Calculated properties

formula & symmetry & theory & result \\
\hline
YbPd$_3$ & Pm-3m, No. 221 & r²SCAN & Drude plasma energy ħΩ_p 3.35 eV; rms band velocity at the Fermi level 1.76 ×10⁵ m/s; resistivity–mean free path product (ρλ) 11.9 ×10⁻¹⁶ Ω m² \\
ordered Ba$_{0.2}$Sr$_{0.8}$Mg & P4/mmm, No. 123 & r²SCAN & Drude plasma energy ħΩ_p 3.84 eV; rms band velocity at the Fermi level 5.00 ×10⁵ m/s; resistivity–mean free path product (ρλ) 19.3 ×10⁻¹⁶ Ω m²; lowest free-carrier plasma energy 3.43 eV; largest intraband plasma frequency 4.03 eV; ρ$_{0λ}$ along the best axis 16.6 ×10⁻¹⁶ Ω m² \\
Pd5InS & P4/mmm & r²SCAN & Drude plasma energy ħΩ_p 3.21 eV; rms band velocity at the Fermi level 3.67 ×10⁵ m/s; resistivity–mean free path product (ρλ) 20.1 ×10⁻¹⁶ Ω m²; lowest free-carrier plasma energy 3.09 eV; largest intraband plasma frequency 3.42 eV; ρ$_{0λ}$ along the best axis 19.4 ×10⁻¹⁶ Ω m² \\
CaPd4 & I4/m & r²SCAN & Drude plasma energy ħΩ_p 2.96 eV; rms band velocity at the Fermi level 3.96 ×10⁵ m/s; resistivity–mean free path product (ρλ) 23.8 ×10⁻¹⁶ Ω m²; lowest free-carrier plasma energy 2.92 eV; largest intraband plasma frequency 2.98 eV; ρ$_{0λ}$ along the best axis 22.9 ×10⁻¹⁶ Ω m² \\
BaNi2Sb2 & I4/mmm & r²SCAN & Drude plasma energy ħΩ_p 4.07 eV; rms band velocity at the Fermi level 5.22 ×10⁵ m/s; resistivity–mean free path product (ρλ) 16.1 ×10⁻¹⁶ Ω m²; lowest free-carrier plasma energy 3.91 eV; largest intraband plasma frequency 4.14 eV; ρ$_{0λ}$ along the best axis 15.1 ×10⁻¹⁶ Ω m² \\
DyNi2B2 & C2/c & r²SCAN & Drude plasma energy ħΩ_p 3.48 eV; rms band velocity at the Fermi level 3.51 ×10⁵ m/s; resistivity–mean free path product (ρλ) 15.6 ×10⁻¹⁶ Ω m²; lowest free-carrier plasma energy 2.66 eV; largest intraband plasma frequency 4.02 eV; ρ$_{0λ}$ along the best axis 12.2 ×10⁻¹⁶ Ω m² \\
Lu$_2$FeAl$_4$Ge$_2$ & I4/mmm, No. 139 & r²SCAN & Drude plasma energy ħΩ_p 2.53 eV; rms band velocity at the Fermi level 3.36 ×10⁵ m/s; resistivity–mean free path product (ρλ) 28.3 ×10⁻¹⁶ Ω m²; lowest free-carrier plasma energy 2.38 eV; largest intraband plasma frequency 2.59 eV; ρ$_{0λ}$ along the best axis 28.0 ×10⁻¹⁶ Ω m² \\
Sc$_3$Ag$_2$Zn$_7$ & R-3m, No. 166 & r²SCAN & Drude plasma energy ħΩ_p 4.64 eV; rms band velocity at the Fermi level 4.70 ×10⁵ m/s; resistivity–mean free path product (ρλ) 11.6 ×10⁻¹⁶ Ω m²; lowest free-carrier plasma energy 4.37 eV; largest intraband plasma frequency 4.76 eV; ρ$_{0λ}$ along the best axis 10.7 ×10⁻¹⁶ Ω m² \\
K3Pa2PuTe6 & C2/m & r²SCAN+rVV10 & Drude plasma energy ħΩ_p 1.14 eV; rms band velocity at the Fermi level 1.91 ×10⁵ m/s; lowest free-carrier plasma energy 0.45 eV; largest intraband plasma frequency 1.43 eV \\
CaLa2Pt & Cmcm & r²SCAN & Drude plasma energy ħΩ_p 2.45 eV; rms band velocity at the Fermi level 2.90 ×10⁵ m/s; resistivity–mean free path product (ρλ) 25.5 ×10⁻¹⁶ Ω m²; lowest free-carrier plasma energy 2.18 eV; largest intraband plasma frequency 2.59 eV; ρ$_{0λ}$ along the best axis 22.3 ×10⁻¹⁶ Ω m² \\
TiNiCuIn & F-43m & r²SCAN & Drude plasma energy ħΩ_p 3.25 eV; rms band velocity at the Fermi level 3.57 ×10⁵ m/s; resistivity–mean free path product (ρλ) 17.0 ×10⁻¹⁶ Ω m² \\
CuZn2In & P21/m & r²SCAN & Drude plasma energy ħΩ_p 7.61 eV; rms band velocity at the Fermi level 11.3 ×10⁵ m/s; resistivity–mean free path product (ρλ) 10.1 ×10⁻¹⁶ Ω m²; lowest free-carrier plasma energy 6.74 eV; largest intraband plasma frequency 8.71 eV; ρ$_{0λ}$ along the best axis 8.34 ×10⁻¹⁶ Ω m² \\
Ca$_3$Cu$_3$Ge & C2/m, No. 12 & r²SCAN & Drude plasma energy ħΩ_p 3.12 eV; rms band velocity at the Fermi level 4.26 ×10⁵ m/s; resistivity–mean free path product (ρλ) 23.3 ×10⁻¹⁶ Ω m²; lowest free-carrier plasma energy 1.80 eV; largest intraband plasma frequency 3.83 eV; ρ$_{0λ}$ along the best axis 15.0 ×10⁻¹⁶ Ω m² \\
Sc6GeSe3S2 & C2/m & r²SCAN & Drude plasma energy ħΩ_p 3.87 eV; rms band velocity at the Fermi level 5.02 ×10⁵ m/s; resistivity–mean free path product (ρλ) 17.3 ×10⁻¹⁶ Ω m²; lowest free-carrier plasma energy 3.26 eV; largest intraband plasma frequency 4.16 eV; ρ$_{0λ}$ along the best axis 15.2 ×10⁻¹⁶ Ω m² \\
Ti3Cr8Al & R3m & r²SCAN & Drude plasma energy ħΩ_p 3.50 eV; rms band velocity at the Fermi level 2.86 ×10⁵ m/s; resistivity–mean free path product (ρλ) 13.5 ×10⁻¹⁶ Ω m²; lowest free-carrier plasma energy 2.86 eV; largest intraband plasma frequency 3.78 eV; ρ$_{0λ}$ along the best axis 11.7 ×10⁻¹⁶ Ω m² \\
Zr4Ru3Zn & Pmmm & r²SCAN & Drude plasma energy ħΩ_p 3.90 eV; rms band velocity at the Fermi level 5.99 ×10⁵ m/s; resistivity–mean free path product (ρλ) 19.6 ×10⁻¹⁶ Ω m²; lowest free-carrier plasma energy 3.17 eV; largest intraband plasma frequency 4.42 eV; ρ$_{0λ}$ along the best axis 15.8 ×10⁻¹⁶ Ω m² \\
RbNa2Si17 & Fd-3m & r²SCAN & Drude plasma energy ħΩ_p 2.43 eV; rms band velocity at the Fermi level 3.97 ×10⁵ m/s; resistivity–mean free path product (ρλ) 35.8 ×10⁻¹⁶ Ω m² \\
ScHf$_2$InC & P4/mmm, No. 123 & r²SCAN & Drude plasma energy ħΩ_p 3.76 eV; rms band velocity at the Fermi level 4.81 ×10⁵ m/s; resistivity–mean free path product (ρλ) 16.7 ×10⁻¹⁶ Ω m²; lowest free-carrier plasma energy 3.69 eV; largest intraband plasma frequency 3.91 eV; ρ$_{0λ}$ along the best axis 15.4 ×10⁻¹⁶ Ω m² \\
TaVSb$_4$ & Cm, No. 8 & r²SCAN & Drude plasma energy ħΩ_p 1.25 eV; rms band velocity at the Fermi level 2.93 ×10⁵ m/s; resistivity–mean free path product (ρλ) 96.3 ×10⁻¹⁶ Ω m²; lowest free-carrier plasma energy 0.99 eV; largest intraband plasma frequency 1.44 eV; ρ$_{0λ}$ along the best axis 78.2 ×10⁻¹⁶ Ω m² \\
Mg$_2$Ag$_3$Ga$_8$ & C2/m, No. 12 & r²SCAN & Drude plasma energy ħΩ_p 5.21 eV; rms band velocity at the Fermi level 7.88 ×10⁵ m/s; resistivity–mean free path product (ρλ) 15.6 ×10⁻¹⁶ Ω m²; lowest free-carrier plasma energy 4.37 eV; largest intraband plasma frequency 6.15 eV; ρ$_{0λ}$ along the best axis 11.9 ×10⁻¹⁶ Ω m² \\
Rh$_8$Zn & I4/mmm, No. 139 & r²SCAN & Drude plasma energy ħΩ_p 4.81 eV; rms band velocity at the Fermi level 3.15 ×10⁵ m/s; resistivity–mean free path product (ρλ) 7.52 ×10⁻¹⁶ Ω m²; lowest free-carrier plasma energy 4.73 eV; largest intraband plasma frequency 4.97 eV; ρ$_{0λ}$ along the best axis 6.91 ×10⁻¹⁶ Ω m² \\
YFePd$_6$ & P4/mmm, No. 123 & r²SCAN & Drude plasma energy ħΩ_p 3.77 eV; rms band velocity at the Fermi level 3.91 ×10⁵ m/s; resistivity–mean free path product (ρλ) 16.4 ×10⁻¹⁶ Ω m²; lowest free-carrier plasma energy 3.54 eV; largest intraband plasma frequency 3.88 eV; ρ$_{0λ}$ along the best axis 15.6 ×10⁻¹⁶ Ω m² \\
Fe$_4$RuAl$_5$ & P4/mmm, No. 123 & r²SCAN & Drude plasma energy ħΩ_p 2.84 eV; rms band velocity at the Fermi level 3.38 ×10⁵ m/s; resistivity–mean free path product (ρλ) 22.0 ×10⁻¹⁶ Ω m²; lowest free-carrier plasma energy 2.77 eV; largest intraband plasma frequency 2.88 eV; ρ$_{0λ}$ along the best axis 20.3 ×10⁻¹⁶ Ω m² \\
LaTiSi & P4/nmm, No. 129 & r²SCAN & Drude plasma energy ħΩ_p 1.88 eV; rms band velocity at the Fermi level 2.55 ×10⁵ m/s; resistivity–mean free path product (ρλ) 38.3 ×10⁻¹⁶ Ω m²; lowest free-carrier plasma energy 1.74 eV; largest intraband plasma frequency 2.13 eV; ρ$_{0λ}$ along the best axis 29.4 ×10⁻¹⁶ Ω m² \\